First-principles data

According to LDA, MgO$_2$ (Pa$\bar{3}$) (compare: mixture) has a volume in the local-density approximation of 9.07 Å^3/atom and an E$_{form}$ calculated within the LDA of -2.038 eV/atom. In experiments on it, the formation enthalpy is -622 kJ/mol (298 K). At the r2SCAN level, Na$_2$Li$_4$Br$_3$Cl$_3$ (Cm) shows a static dielectric constant ε$_0$ of 4.6. According to r2SCAN with independent particles and HSE06's gap, Hg$_3$Ge$_3$Si$_5$O$_{17}$ (P1) has an independent-particle electronic dielectric constant of 2.88, a difference in optical absorption threshold between polarizations of 1.36 eV, a theoretical maximum solar cell efficiency for a film 500 nm thick of 2.2 % and an absorption coefficient at 589 nm of 0.00 per μm. According to r2SCAN, Ti7C (P-3m1) has a density ρ of 4.53 g cm⁻³, a cohesive energy E$_c$ of 5.28 eV/atom and a DOS at the Fermi level of 0.952 per eV per atom. According to PBEsol, BaTl$_2$Sb (P4/mmm) has a volume per atom of 31.3 Å^3/atom. At the r2SCAN level, NaFeAs (P$\bar{6}$2m) shows a calculated band gap E$_g$ of 0.00 eV. At the HSE06 level, ZrTiS$_6$ (Pm) shows a calculated band gap E$_g$ of 1.47 eV. According to r2SCAN, montebrasite (LiAl(PO$_4$)(OH)) has a net magnetic moment μ of 0.00 μB/atom. At the vdW-DF-cx level, SrSnS$_2$ (Pm) shows a volume per atom of 25.8 Å^3/atom. According to SevenNet-0 (machine-learned potential), HgMgBi (P4/nmm) has a lowest ω$_{opt}$(Γ) (< 0 if imaginary) of 26.85 1/cm. At the PBEsol level, WTiC (R3m) shows a ρ$_{0λ}$ within the basal plane of 13.46 10⁻¹⁶ Ω m² and a c-axis resistivity–mean free path product of 12.67 10⁻¹⁶ Ω m². According to GLLB-SC, PbBi$_2$Sb$_2$Te$_7$ (P3m1) has a direction-averaged hole mass m$_h$ (harmonic mean) of 0.086 m_e.